| Crystal | Space group | Case | Theory | Transition level above valence band (0/-1) [eV] | Transition level below conduction band (0/-1) [eV] |
|---|---|---|---|---|---|
| Ga5As3S3 | No. 25 | V(S) center, site 1b, x/a = 0, y/b = 0.5, z/c = 0.8 | r²SCAN with HSE06 band edges | 1.43 | 0.28 |